Simulation summary

MVS run on CsHoS2 (space group #166) (remark: not the ground state) finished: net magnetic moment = 4.0 μB/formula unit